Calculated properties

| crystal | symmetry | functional | result |
|---|---|---|---|
| Ga4InSb5 | Imm2 | DFT-PBEsol | unit cell volume 593.9 Å³; number of formula units Z 2 |
| RuZnGaAl | F-43m | HSE03 | unit cell volume (16 atoms) 223.5 Å³; volume per atom 13.97 Å³ |
| Rb2CaBr4 | C2/m | DFT-PBEsol | unit cell volume (14 atoms) 480.3 Å³ |
| Ca₂Pt₄GeSb₃ | P-4m2 | DFT (r2SCAN) | unit cell volume (Z = 1) 217.0 Å³ |